{"compound": "Y3AgN", "space_group": "Imma", "method": "HSE06", "remark": "without scattering by electrons; metallic, and in good metals electrons carry most of the heat; the lattice part leaves out scattering by electrons, so may be too high", "a-axis lattice thermal conductivity at 300 K (BTE, HSE06) [W/(m·K)]": 3.59, "lattice thermal conductivity κb at 300 K from HSE06 BTE calculations [W/(m·K)]": 3.55, "HSE06 κph(300 K) along the crystallographic c axis from the Peierls–Boltzmann equation [W/(m·K)]": 4.13, "average lattice thermal conductivity without isotope scattering at 300 K from the Boltzmann transport equation using HSE06 [W/(m·K)]": 3.76, "lattice thermal conductivity along the most conductive direction at 300 K from the Boltzmann transport equation with HSE06 [W/(m·K)]": 4.13}